## Nb3Ru2Mo4 (P-3m1)
DFT (PBEsol) results
bulk resistivity at room temperature: 39.4 μΩ cm

## Tm4Co2Cd3 (P2/m)
r2SCAN meta-GGA results
remark: 4f moments left out; the magnetic order is undecided
maximum local moment m_max: 1.23 μB
saturation magnetisation μ_0M_s: 0.08 T
abs(P(E_F)): 3 %
min(E_non-FM) − E_FM: 4 meV per magnetic atom

## CdMg2S2Se (R3m, no. 160), under 8 GPa pressure
HSE06 hybrid DFT results
calculated minimum direct band gap: 2.836 eV

## C6H7O2N3 (P212121, no. 19)
HSE06 hybrid DFT results
calculated band gap: 1.97 eV

## CaMg2O12S3 (P63/m, no. 176)
r2SCAN meta-GGA results
remark: has imaginary modes
ion-clamped dielectric constant: 2.44
index of refraction: 1.56
birefringence: 0.007
optical reflectivity at photon energies below E_g: 0.048
α_el: 17.2 Å³ per formula unit
highest longitudinal-optic (LO) polar mode frequency: 1295 cm^-1

## NaO6Si2V (C2/c, no. 15)
r2SCAN+U results
effective electron mass at 4° to the a direction: 21 mₑ
electron effective mass along b: 28 mₑ

## Ac2ZnCoO6 (R-3)
r2SCAN+U results
average Bader volume of Zn: 7.7 Å3
average Bader volume of Co: 6.6 Å3
average Bader volume of Ac: 19.5 Å3
average Bader volume of O: 11.3 Å3

## P63/mmc CuScO2(11-20) on P4/nmm BaHfN2(001)
r2SCAN+rVV10 with HSE06 band edges results
valence band offset E_v(CuScO2) − E_v(BaHfN2): -0.34 eV
conduction band offset E_c(CuScO2) − E_c(BaHfN2): 1.17 eV

## MgRuY4Zn2 (R-3m, no. 166)
r2SCAN meta-GGA results
ΔH_f: -0.33 eV per atom

## Pt5Rh4Ti4 (I4/m, no. 87)
r2SCAN meta-GGA results
Drude plasma frequency: 2.85 eV
Fermi-surface rms average of v_F: 3.04 ×10⁵ m/s
electrical resistivity times electron MFP: 19.6 ×10⁻¹⁶ Ω m²
minimum unscreened plasma frequency: 2.70 eV
highest plasma frequency ω_p in any direction: 3.13 eV
ρλ product along the best axis: 17.5 ×10⁻¹⁶ Ω m²

## 2H delafossite copper aluminum dioxide, biaxially strained by +1% in the (11-20) plane
HSE06 hybrid DFT results
calculated band gap: 3.37 eV

## cubic perovskite strontium metasilicate, Co at the Sr position (Co_Sr), optimal growth conditions for forming the defect
r2SCAN with HSE06 band edges results
remark: further charges may be stable
defect formation energy at the valence band maximum (q = 0): 1.91 eV
defect formation energy at the valence band maximum (q = -1): 5.97 eV

## film of HfC on BP (110)
r2SCAN meta-GGA results
energy per unit interface area: 1.15 J/m²

## 4H-SiC channel with an a-Si0.6Lu0.4O1.8 dielectric
r2SCAN with hybrid band edges results
remark: a learned potential made the glass
valence band offset (barrier for holes): 2.798 eV

## MgZnZr4 (P4/mmm, no. 123)
r2SCAN meta-GGA results
number of electrons outside the atoms per formula unit: 0.27

## strontium bismuth niobium oxide (SrBi2Nb2O9) (Cmc21, no. 36)
r2SCAN+rVV10 results
remark: the highest polar mode's
TO phonon wavenumber at the Brillouin zone centre: 894 cm^-1

## AlCo2Hf2Ir2Zn (P-4m2, no. 115)
r2SCAN meta-GGA results
occupation n_3d per Zn atom: 9.9
occupied Zn 3d band center relative to the Fermi level: -6.99 eV
occupation n_3p per Al atom: 2.4
occupied Al 3p band center relative to the Fermi level: -3.65 eV

## Cd2SSe3Sn (Cm, no. 8), +2.4% uniaxial deformation along [001]
HSE06 hybrid DFT results
electron effective mass: 0.20 mₑ

## GdPt2Si2 (P4/nmm, no. 129)
r2SCAN meta-GGA results
imaginary part of the interband dielectric function at 0.5 eV: 50
imaginary part of the interband dielectric function at 0.75 eV: 26
imaginary part of the interband dielectric function at 1 eV: 22
imaginary part of the interband dielectric function at 1.25 eV: 22
imaginary part of the interband dielectric function at 1.5 eV: 16
imaginary part of the interband dielectric function at 2 eV: 12

## As23Ga23Ge21Se33 glass
r2SCAN+rVV10 results
remark: a learned potential made the glass; this method failed its lab check; its conductivities tend to be low
Allen–Feldman thermal conductivity κ_AF at 300 K: 0.231 W/(m·K)
thermal diffusivity coefficient at 300 K: 0.148 mm²/s

## ZrNbV2Ge2 (P4mm)
DFT-LDA results
density of states N(E) averaged over approximately E_F ± 0.2 eV: 0.471 states/eV per atom

## Mo4WAl (C2/m), -1% biaxial strain in the (001) plane
EAM (force field) results
strain energy: 3.814 meV atom⁻¹
mean in-plane normal stress in the tension-positive convention: -3.850 GPa

## Ba2Bi2S5 (C2/m)
r2SCAN+rVV10 results
S rms displacement from equilibrium along a, ⟨u_a²⟩^(1/2), at 298 K: 0.115 Å
rms vibrational amplitude of S in the b direction at 298 K: 0.121 Å
rms thermal displacement of S atoms parallel to c at 298 K: 0.131 Å

## Ag4SbTe (P4/mmm, no. 123)
r2SCAN meta-GGA results
imaginary part of the interband dielectric function at 3 eV: 12
imaginary part of the interband dielectric function at 5 eV: 8.4

## Br4NaRb2Tl (P2/m, no. 10)
r2SCAN+rVV10 results
volume per atom: 35.5 Å3/atom

## Bi2RuO6 (P42/mnm)
r2SCAN meta-GGA results
magnitude of C_Q(Ru): 25.5 MHz
highest nuclear quadrupole resonance frequency of ruthenium: 7.29 MHz

## HLiO7SrTa2 (Ama2, no. 40), electron carriers
HSE06+SOC results
(PF/τ)_max (300 K): 6.3 ×10¹⁰ W/(m K² s)
(PF/τ)_max (600 K): 12 ×10¹⁰ W/(m K² s)
(PF/τ)_max (900 K): 20 ×10¹⁰ W/(m K² s)

## AlBIn2Sb4 (Amm2, no. 38)
PET-OMAD-S (machine-learned potential) results
bulk modulus B: 52 GPa

## Ba3GaO5 (I4/mcm)
r2SCAN meta-GGA results
energy above hull (E_hull): 56 meV atom⁻¹
E_coh per atom: 5.09 eV per atom
mass per unit volume: 6.01 g/cm³

## FeTi4 (I4/m, no. 87), biaxially strained by +0.8% in the (001) plane
r2SCAN meta-GGA results
lattice constant a: 7.205 Å
c-axis lattice parameter: 2.984 Å
mass per unit volume: 5.302 g/cm³
average nearest-neighbor distance ⟨d_NN⟩: 2.556 Å
minimum first-shell distance around Ti: 2.556 Å
longest Ti bond length in the first coordination shell: 2.984 Å

## CaO6PtTe (P312, no. 149)
r2SCAN meta-GGA results
vibrational free energy at 50 K: 73 meV atom⁻¹
vibrational free energy at 100 K: 72 meV atom⁻¹
vibrational free energy at 200 K: 64 meV atom⁻¹
vibrational free energy at 298 K: 49 meV atom⁻¹
vibrational free energy at 600 K: -30 meV atom⁻¹
vibrational free energy at 1000 K: -190 meV atom⁻¹

## GeNb5 (Cmmm, no. 65), B at an interstitial site (B_i)
r2SCAN meta-GGA results
E_b of one added B atom: -0.30 eV
change in cell volume induced by one extra boron atom: 10.9 Å3
total magnetic moment of the cell with one extra B atom relative to the pristine cell: 0.00 μB